1. MgMoO4 [P-1], (110) surface: r2SCAN surface ionization energy 8.5 eV
2. rutile HfO2 [P42/mnm], Al on Hf's site: DD-RSH-CAM (remark: further charges may be stable) (+/0) thermodynamic transition level above the valence band edge 1.24 eV, (+/0) thermodynamic transition level below the conduction band edge 5.62 eV, (0/-) thermodynamic transition level above the valence band edge 1.68 eV, (0/-) thermodynamic transition level below the conduction band edge 5.18 eV
3. C₁₇H₁₇FO₂ [No. 2]: r2SCAN+rVV10 elastic constant C11 30.2 GPa, elastic constant C12 8.4 GPa, elastic constant C13 6.7 GPa, elastic constant C22 36.5 GPa, elastic constant C23 7.1 GPa, elastic constant C33 16.5 GPa
4. AgCu₂TaTe₂S₂ [No. 3]: DD-r2SCANH with spin-orbit coupling theoretical energy gap 2.2 eV
5. La₃CoC₃ [No. 123], double counting: fixed, bands: r2scan, kelvin: 600: r2SCAN+DMFT at 600 K with a fixed double counting relative DMFT spectral weight of the magnetic ions at the poorer gap edge (taken as 0 for no gap or a gap set by a wide band) 0.00 %
6. Fe3Ni [I4/mmm]: r2SCAN abs. cross section per particle volume (small sphere in water, 400–700 nm) 15 μm²/μm³, abs. cross section per particle volume (small sphere in water, 700–1350 nm) 5.3 μm²/μm³
7. C₃H₄I₂O₂ [No. 14]: HSE06+D3 theoretical lowest direct bandgap 3.979 eV
8. Ca₂Pd₄SnGe₃ [No. 115]: r2SCAN ε_2^inter(3 eV) 4.5, ε_2^inter(5 eV) 7.0
9. PdCo₃B₂ [No. 42]: r2SCAN ΔE_f -0.1 eV per atom
10. Sr2RhRuO8 [P1]: r2SCAN elastic constant C45 2.9 GPa, elastic constant C46 -2.1 GPa, elastic constant C56 10.8 GPa
11. elpasolite Rb₂NaScF₆: r2SCAN ΔE_f -3.6 eV per atom
12. Y₂Pd₃P [No. 69]: r2SCAN EFG tensor eigenvalue V_zz for P -1.88 ×10²¹ V/m², asymmetry parameter of the electric field gradient at P 0.03